CaF2-type CoSi₂ by DFT (PBEsol) => density of states within about 0.2 eV of the Fermi level 0.337 states/eV per atom, mean Fermi velocity 7.619 10⁵ m/s, Drude plasma energy (mean over directions) 6.470 eV, resistivity times mean free path, ρλ (mean over directions) 9.201 10⁻¹⁶ Ω m²; vs experimental value: plasma energy 5.8 eV (optical)